Computed values

When orthorhombic AlPd2Pt in #69 (+2% uniaxial strain along [100], other dimensions held) is calculated with r²SCAN-L, the density of states within about 0.2 eV of the Fermi level is 0.551 states/eV per atom. We ran DFT (r2SCAN) on hexagonal Al9Ni2Sr in #191 and found that its resistivity times mean free path along worst axis is 21.3 ×10⁻¹⁶ Ω m². Experiment gives Ag8GeTe6 (F-43m) a density of 7.22 g/cm³ (298 K, directly measured density) and a formation enthalpy of -245 kJ/mol, or -0.1693 eV/atom (298 K, EMF). When Ag8GeTe6 in P1 is calculated with r²SCAN+rVV10, the energy above hull is 14 meV/atom, the cohesive energy is 3.02 eV/atom, the density is 7.24 g/cm³ and the formation energy with spin-orbit coupling is -0.055 eV/atom. When orthorhombic BiAsO4 (bismuth arsenate) in #31 is calculated with DFT (r2SCAN), the mean Bader charge (Bi) is 2.10 e, the mean Bader charge (As) is 2.80 e and the mean Bader charge (O) is -1.23 e. We ran DFT (r2SCAN) on tetragonal Ir4MnLa2As3 in #115 and found that its bulk modulus is 162 GPa. When holes in the valence band of monoclinic InSbS4 in #10 is calculated with r²SCAN + spin-orbit coupling (remark: The undoped crystal's own electrons and holes change the coefficient by 10 μV/K or more up to 10¹⁸ per cm³ at 600 K and up to 10¹⁹ at 900 K, and the second set's often at heavier doping and lower temperature too. Those values, of which some even have their sign reversed, hang on the gap, and on giving electrons and holes the same relaxation time. r2SCAN usually makes a gap too narrow. HSE06 gives these bands a gap of 1.13 eV), the highest power factor over relaxation time (300 K) is 8.4 ×10¹⁰ W/(m K² s), the highest power factor over relaxation time (600 K) is 21 ×10¹⁰ W/(m K² s) and the highest power factor over relaxation time (900 K) is 42 ×10¹⁰ W/(m K² s). We ran DFT-PBEsol on rhombohedral Ni3Sr in #166 and found that its energy of formation is 0.00 eV/atom. We ran DFT (r2SCAN) on cubic SnCu4Hf in #216 and found that its electrons per atom (filled shells, Hf 5d) is 3.3, its band centre from the Fermi level (filled shells, Hf 5d) is -3.12 eV, its electrons per atom (filled shells, Cu 3d) is 9.7, its band centre from the Fermi level (filled shells, Cu 3d) is -3.81 eV, its electrons per atom (filled shells, Sn 5s) is 1.4 and its band centre from the Fermi level (filled shells, Sn 5s) is -8.64 eV. We ran DFT (r2SCAN) on crystalline Cr3Hf/a-Al2O3 (remark: a learned potential made the glass) and found that its work function of the parted electrode is 3.683 eV and its unrelaxed work of separation is 3.690 J/m². When Rb3NaFe2Cl8 in C2/m is calculated with hybrid DFT (HSE06), the calculated band gap is 3.70 eV. When CrIr3 in P2/m is calculated with DFT (r2SCAN) (remark: not the ground state), the mean distance from the Cr site to its 12 nearest neighbours is 2.699 Å. We ran DFT-PBEsol on trigonal Cu2ZnBaP2 in #164 and found that its density of states within about 0.2 eV of the Fermi level is 0.113 states/eV per atom. We ran DFT (LDA) on the (10-10) face of trigonal CoScCs2Br6 in #164 (6.6 Å film) and found that its net moment is 0.20 μB/atom. We ran r²SCAN+U on tetragonal Cu2N4H12SO4 in #82 and found that its bulk modulus is 31 GPa. We ran hybrid DFT (HSE06) on hexagonal Rh3ScB2 in #191 (+3% shear strain between [0001] and [1-100]) (remark: without LO-TO splitting) and found that its top optical phonon is 660 cm-1. We ran DFT (r2SCAN) on triclinic ZnZr6O in #2 and found that its nearest neighbours (Zr–O) is 2.20 Å and its nearest neighbours (Zr–Zn) is 2.70 Å.